First-principles data

We ran r2SCAN with HSE06's opening on amorphous SiO2/largely crystalline HfO2 with an oxide layer of 75% Dy and 25% Zr (remark: a learned potential made the glass; 4f levels left out) and found that its calculated slab gap is 5.089 eV.